orthorhombic Co3Cu2AgSn2 (#25) / PBE (remark: doubtful) / unit cell volume (8 atoms): 118.1 Å³ / volume per atom: 14.76 Å³